First-principles data

DFT-r2SCAN predicts that GeO2 (germanium dioxide) [C2] has an electron m* at 6° relative to [101] of 0.44 m0, an electron effective mass along [010] of 0.46 m0 and an electron m* at 10° relative to [10−1] of 0.56 m0. r2SCAN+rVV10 predicts that CsInCl2 [C2/m] has an electron effective mass along [010] of 0.42 m0, an electron eff. mass (23° off the (100) normal) of 1.0 m0 and an electron m* at 19° relative to [10−1] of 5.2 m0. r2SCAN+rVV10 predicts that BaInAsO [Pmc21] has an a-axis electron effective mass of 0.12 m0, an electron effective mass along [010] of 0.41 m0 and an electron mass parallel to the c-axis of 0.66 m0. DFT-r2SCAN predicts that SrCu(SeO4)2 [P-1] has an electron effective mass along a direction 10° from [100] of 17 m0. DFT-r2SCAN gives RaPb(SO4)2 [Pmc21] an a-axis electron effective mass of 0.65 m0, an electron mass parallel to the c-axis of 0.78 m0 and an electron effective mass along [010] of 6.2 m0. DFT-r2SCAN gives La2O2Se (lanthanum oxyselenide) [P63/mmc] a mn* parallel to the (001) plane of 0.88 m0 and an electron mass parallel to the c-axis of 1.1 m0. DFT-r2SCAN gives BaMgF4 (barium magnesium fluoride) [Cmcm] an electron effective mass along [010] of 0.48 m0, an a-axis electron effective mass of 0.54 m0 and an electron mass parallel to the c-axis of 0.55 m0. r2SCAN+rVV10 gives Sr2ZnZrSe5 [Cmc21] an a-axis electron effective mass of 0.21 m0, an electron mass parallel to the c-axis of 1.1 m0 and an electron effective mass along [010] of 12 m0. r2SCAN+rVV10 predicts that Na8Sb2Po [Immm] has an electron effective mass along [010] of 0.11 m0, an electron mass parallel to the c-axis of 0.13 m0 and an a-axis electron effective mass of 0.13 m0. DFT-r2SCAN predicts that CeYCu2O2Te2 [P4mm] has a mn* parallel to the (001) plane of 0.92 m0. DFT-r2SCAN predicts that Ba6Lu2W3O18 [R-3m] has a mn* parallel to the (001) plane of 1.2 m0. DFT-r2SCAN predicts that Sc2(SeO3)2(SeO4) [P21/c] has an electron m* at 6° relative to [101] of 2.8 m0, an electron effective mass along [010] of 6.5 m0 and an electron effective mass along a direction 22° from [100] of 12 m0. r2SCAN+rVV10 predicts that Li2TiCl6 [R-3] has a mn* parallel to the (001) plane of 5.2 m0 and an electron mass parallel to the c-axis of 19 m0. r2SCAN+rVV10 predicts that CsAg3Cl4 [Cmmm] has an a-axis electron effective mass of 0.28 m0, an electron effective mass along [010] of 0.37 m0 and an electron mass parallel to the c-axis of 0.73 m0. DFT-r2SCAN predicts that Na2Cr2SiS6 [C2/m] has an a-axis electron effective mass of 1.0 m0, an electron effective mass along [010] of 2.9 m0 and a me* (⊥ ab) of 15 m0. r2SCAN+rVV10 predicts that RbNa2Bi [Pmmn] has an a-axis electron effective mass of 0.068 m0, an electron mass parallel to the c-axis of 0.087 m0 and an electron effective mass along [010] of 0.11 m0. DFT-r2SCAN predicts that CsYMo2O8 [P2/c] has a me* (⊥ ab) of 2.3 m0, an electron effective mass along [010] of 2.4 m0 and an a-axis electron effective mass of 23 m0. r2SCAN+rVV10 gives C16H12N2O [P1] an electron effective mass at 15° from the normal to the ac plane of 13 m0, an electron m* at 12° relative to [1−1−1] of 24 m0 and an electron m* at 3° relative to [101] of 48 m0. DFT-r2SCAN predicts that BaCuF4 [Cmc21] has an electron mass parallel to the c-axis of 2.5 m0. r2SCAN+rVV10 predicts that C16H16CuN2O10 [P-1] has an electron m* at 25° relative to [1−11] of 11 m0, an electron m* at 13° relative to [1−1−1] of 13 m0 and an electron m* at 26° relative to [110] of 27 m0. r2SCAN+U predicts that Sr2Mn2SnO8 [C2/m] has an electron effective mass along [010] of 0.98 m0 and an a-axis electron effective mass of 4.1 m0. r2SCAN+rVV10 predicts that C11H11N3O2 [P-1] has an electron effective mass along a direction 7° from [100] of 3.3 m0, an electron effective mass at 20° from the normal to the ac plane of 12 m0 and an electron effective mass in a direction tilted 6 degrees from the perpendicular to the ab plane of 38 m0. DFT-r2SCAN gives Ca6NiN5 [P63/mcm] a mn* parallel to the (001) plane of 3.1 m0 and an electron mass parallel to the c-axis of 10 m0. r2SCAN+rVV10 predicts that C6H22N4O16P4Zn4 [P-1] has an electron m* at 14° relative to [111] of 0.55 m0, an electron effective mass along a direction 15° from [100] of 0.77 m0 and an electron m* at 14° relative to [01−1] of 1.1 m0. r2SCAN+rVV10 gives C2H5Cu2N5O5S [P21/c] an electron effective mass along a direction 12° from [100] of 9.3 m0, an electron effective mass along [010] of 12 m0 and an electron effective mass in a direction tilted 12 degrees from the perpendicular to the ab plane of 46 m0. r2SCAN+rVV10 predicts that CdHfBr6 [P-31c] has a mn* parallel to the (001) plane of 1.6 m0 and an electron mass parallel to the c-axis of 24 m0. r2SCAN+rVV10 gives Cs3Ta2AsS11 [P21/c] an electron eff. mass (4° off the (100) normal) of 2.4 m0, an electron effective mass at 4° from the c axis of 6.5 m0 and an electron effective mass along [010] of 10 m0. r2SCAN+rVV10 gives Cs7Cd3Br13 [I4/mcm] a mn* parallel to the (001) plane of 0.50 m0 and an electron mass parallel to the c-axis of 0.43 m0. DFT-r2SCAN predicts that LiBaBS3 [P21/c] has an electron effective mass in a direction tilted 10 degrees from the perpendicular to the ab plane of 0.62 m0, an electron effective mass along [010] of 0.77 m0 and an electron effective mass along a direction 10° from [100] of 1.2 m0. r2SCAN+rVV10 predicts that Li2SiTe3 [Cmc21] has an electron mass parallel to the c-axis of 0.47 m0, an a-axis electron effective mass of 0.53 m0 and an electron effective mass along [010] of 0.80 m0. DFT-r2SCAN gives Li4SrCaSi2O8 [Pbcm] an a-axis electron effective mass of 0.60 m0, an electron mass parallel to the c-axis of 0.61 m0 and an electron effective mass along [010] of 0.66 m0. r2SCAN+U predicts that BaCr4Sb2O12 [I4/m] has a mn* parallel to the (001) plane of 7.2 m0 and an electron mass parallel to the c-axis of 2.0 m0.